SrNd2O4 [Fd-3m, cubic] (temperature: 300, mass of: Sr, mass: 200.0) was studied in Boltzmann equation in r2SCAN, with Sr's mass set to 200, where its mean lattice thermal conductivity at 300 K by the Boltzmann equation in r2SCAN, with one element's mass changed equals 9.72 W/(m K), its lattice thermal conductivity in its best direction at 300 K by the Boltzmann equation in r2SCAN, with one element's mass changed equals 9.72 W/(m K), its lattice thermal conductivity in its worst direction at 300 K by the Boltzmann equation in r2SCAN, with one element's mass changed equals 9.72 W/(m K), its ratio of the best direction's lattice thermal conductivity to the worst's at 300 K by the Boltzmann equation in r2SCAN, with one element's mass changed equals 1.00, its mean lattice thermal conductivity with one isotope of each element at 300 K by the Boltzmann equation in r2SCAN, with one element's mass changed equals 9.83 W/(m K) and its mean width of the phonons, as a share of their frequency, at 300 K by the Boltzmann equation in r2SCAN, with one element's mass changed equals 2.25 %.
Sr2EuMgSi2O8 [P21/c, monoclinic] (temperature: 300, mass of: Eu, mass: 87.6) was studied in Boltzmann equation in r2SCAN, with Eu's mass set to 87.6 (remark: without scattering by spins), where its mean lattice thermal conductivity at 300 K by the Boltzmann equation in r2SCAN, with one element's mass changed equals 1.66 W/(m K), its lattice thermal conductivity in its best direction at 300 K by the Boltzmann equation in r2SCAN, with one element's mass changed equals 1.73 W/(m K), its lattice thermal conductivity in its worst direction at 300 K by the Boltzmann equation in r2SCAN, with one element's mass changed equals 1.56 W/(m K), its ratio of the best direction's lattice thermal conductivity to the worst's at 300 K by the Boltzmann equation in r2SCAN, with one element's mass changed equals 1.11, its mean lattice thermal conductivity with one isotope of each element at 300 K by the Boltzmann equation in r2SCAN, with one element's mass changed equals 1.66 W/(m K) and its lattice thermal conductivity along a at 300 K by the Boltzmann equation in r2SCAN, with one element's mass changed equals 1.68 W/(m K).